compound  space group  method  result
rhombohedral zinc metagermanate  R-3c, no. 167  r²SCAN  cell volume V (hexagonal axes) 284.7 Å³; number of formula units Z 6
trigonal Y3As2Bi  P-3m1, no. 164  r²SCAN  volume of the conventional unit cell (6 atoms) 160.8 Å³
hexagonal aluminum(III) oxide  P6_3/mmc, no. 194  MACE-MPA-0 (machine-learned potential)  unit cell volume 93.12 Å³; number of atoms in the cell 10
hcp Tc  P63/mmc  AM05  unit-cell volume 27.60 Å³; number of atoms in the cell 2